SrIn2I4 (#12)
functional: r2SCAN+rVV10 shifted to the HSE06 gap
direct absorption edge (α = 1 μm⁻¹): 2.99 eV
theoretical optical absorption onset relative to Eg: 0.20 eV
direct absorption edge (α = 10 μm⁻¹): 3.20 eV
absorption coefficient at 589 nm from direct transitions: 0.00 per μm
ideal solar cell efficiency for a 0.5 μm thick absorber with direct absorption only: 4.3 %

Cs2Mg2InCl7 (I4/mmm)
functional: r2SCAN+rVV10 shifted to the HSE06 gap
direct absorption edge (α = 1 μm⁻¹): 5.23 eV
theoretical optical absorption onset relative to Eg: 0.15 eV
direct absorption edge (α = 10 μm⁻¹): 5.41 eV
absorption coefficient at 589 nm from direct transitions: 0.00 per μm
ideal solar cell efficiency for a 0.5 μm thick absorber with direct absorption only: 0.0 %

MnAlGeO5 (#58)
functional: r2SCAN+U shifted to the HSE06 gap
direct absorption edge (α = 1 μm⁻¹): 3.92 eV
theoretical optical absorption onset relative to Eg: 0.18 eV
direct absorption edge (α = 10 μm⁻¹): 3.93 eV
absorption coefficient at 589 nm from direct transitions: 0.00 per μm
ideal solar cell efficiency for a 0.5 μm thick absorber with direct absorption only: 0.1 %

C4H10N2O (#14)
functional: r2SCAN+rVV10 shifted to the HSE06 gap
direct absorption edge (α = 1 μm⁻¹): 7.09 eV
theoretical optical absorption onset relative to Eg: 0.03 eV
direct absorption edge (α = 10 μm⁻¹): 7.11 eV
absorption coefficient at 589 nm from direct transitions: 0.00 per μm
ideal solar cell efficiency for a 0.5 μm thick absorber with direct absorption only: 0.0 %

K3CeCl6 (#148)
functional: r2SCAN+U shifted to the HSE06 gap
direct absorption edge (α = 1 μm⁻¹): 6.38 eV
theoretical optical absorption onset relative to Eg: 1.55 eV
direct absorption edge (α = 10 μm⁻¹): 7.97 eV
absorption coefficient at 589 nm from direct transitions: 0.00 per μm
ideal solar cell efficiency for a 0.5 μm thick absorber with direct absorption only: 0.0 %

(NH4)2PO3F·H2O (P21/c)
functional: r2SCAN+rVV10 shifted to the HSE06 gap
direct absorption edge (α = 1 μm⁻¹): 7.56 eV
theoretical optical absorption onset relative to Eg: 0.73 eV
direct absorption edge (α = 10 μm⁻¹): 8.73 eV
absorption coefficient at 589 nm from direct transitions: 0.00 per μm
ideal solar cell efficiency for a 0.5 μm thick absorber with direct absorption only: 0.0 %

Cs2Mo3O10 (C2/c)
functional: r2SCAN shifted to the HSE06 gap
direct absorption edge (α = 1 μm⁻¹): 5.01 eV
theoretical optical absorption onset relative to Eg: 0.08 eV
direct absorption edge (α = 10 μm⁻¹): 5.14 eV
absorption coefficient at 589 nm from direct transitions: 0.00 per μm
ideal solar cell efficiency for a 0.5 μm thick absorber with direct absorption only: 0.0 %

C6H4Cl2O2 (#14)
functional: r2SCAN+rVV10 shifted to the HSE06 gap
direct absorption edge (α = 1 μm⁻¹): 4.84 eV
theoretical optical absorption onset relative to Eg: 0.05 eV
direct absorption edge (α = 10 μm⁻¹): 5.01 eV
absorption coefficient at 589 nm from direct transitions: 0.00 per μm
ideal solar cell efficiency for a 0.5 μm thick absorber with direct absorption only: 0.0 %

LiUO2(PO4)·4H2O (#85)
functional: r2SCAN shifted to the HSE06 gap with spin–orbit coupling
direct absorption edge (α = 1 μm⁻¹): 4.56 eV
theoretical optical absorption onset relative to Eg: 0.00 eV
direct absorption edge (α = 10 μm⁻¹): 5.35 eV
absorption coefficient at 589 nm from direct transitions: 0.00 per μm
ideal solar cell efficiency for a 0.5 μm thick absorber with direct absorption only: 0.0 %

RbFeMo2O8 (#164)
functional: r2SCAN+U shifted to the HSE06 gap
direct absorption edge (α = 1 μm⁻¹): 4.04 eV
theoretical optical absorption onset relative to Eg: 0.16 eV
direct absorption edge (α = 10 μm⁻¹): 4.30 eV
absorption coefficient at 589 nm from direct transitions: 0.00 per μm
ideal solar cell efficiency for a 0.5 μm thick absorber with direct absorption only: 0.0 %

Na2AlVF7 (#74)
functional: r2SCAN+U shifted to the HSE06 gap
direct absorption edge (α = 1 μm⁻¹): 5.16 eV
theoretical optical absorption onset relative to Eg: 1.70 eV
direct absorption edge (α = 10 μm⁻¹): 9.30 eV
absorption coefficient at 589 nm from direct transitions: 0.00 per μm
ideal solar cell efficiency for a 0.5 μm thick absorber with direct absorption only: 0.1 %

Sr3LuCrO6 (#167)
functional: r2SCAN+U shifted to the HSE06 gap
direct absorption edge (α = 1 μm⁻¹): 4.82 eV
theoretical optical absorption onset relative to Eg: 0.02 eV
direct absorption edge (α = 10 μm⁻¹): 4.91 eV
absorption coefficient at 589 nm from direct transitions: 0.00 per μm
ideal solar cell efficiency for a 0.5 μm thick absorber with direct absorption only: 0.0 %

Cs3(B12H12)Br (R-3m)
functional: r2SCAN shifted to the HSE06 gap
direct absorption edge (α = 1 μm⁻¹): 6.13 eV
theoretical optical absorption onset relative to Eg: 0.09 eV
direct absorption edge (α = 10 μm⁻¹): 7.00 eV
absorption coefficient at 589 nm from direct transitions: 0.00 per μm
ideal solar cell efficiency for a 0.5 μm thick absorber with direct absorption only: 0.0 %

C13H10FNO (P-1)
functional: r2SCAN+rVV10 shifted to the HSE06 gap
direct absorption edge (α = 1 μm⁻¹): 4.16 eV
theoretical optical absorption onset relative to Eg: 0.10 eV
direct absorption edge (α = 10 μm⁻¹): 4.17 eV
absorption coefficient at 589 nm from direct transitions: 0.00 per μm
ideal solar cell efficiency for a 0.5 μm thick absorber with direct absorption only: 0.0 %

C4H8Cl2NpO3 (C2/c)
functional: r2SCAN+rVV10 shifted to the HSE06 gap
direct absorption edge (α = 1 μm⁻¹): 3.41 eV
theoretical optical absorption onset relative to Eg: 0.37 eV
direct absorption edge (α = 10 μm⁻¹): 3.55 eV
absorption coefficient at 589 nm from direct transitions: 0.00 per μm
ideal solar cell efficiency for a 0.5 μm thick absorber with direct absorption only: 1.5 %

MgPtNpO6 (P-31c)
functional: r2SCAN shifted to the HSE06 gap
direct absorption edge (α = 1 μm⁻¹): 3.40 eV
theoretical optical absorption onset relative to Eg: 0.29 eV
direct absorption edge (α = 10 μm⁻¹): 3.52 eV
absorption coefficient at 589 nm from direct transitions: 0.00 per μm
ideal solar cell efficiency for a 0.5 μm thick absorber with direct absorption only: 1.7 %